Simulation summary

With r²SCAN+rVV10, we obtain for triclinic GaPTeS3 in P1 a me* (DOS) of 0.80 m_e, a NC (300 K) of 1.8e+19 per cm³, an energy difference between the first and second conduction bands of 0.91 eV, a mh* of 0.83 m_e, a m*_DOS,h of 0.88 m_e and an effective density of states in the valence band at 300 K of 2.1e+19 per cm³. Calculations on a (110) slab of cubic Li2PtIn in F-43m (outermost layer Li2PtIn, subsurface Li2PtIn) with r2SCAN meta-GGA yield a direction-averaged surface stress (tensile positive) of 0.3 N/m. With AM05, we obtain for orthorhombic V6MoMn in Cmmm a computed energy gap of 0.00 eV. Calculations on tetragonal IrCu in P4/nmm with r2SCAN meta-GGA yield a bulk modulus B of 240 GPa.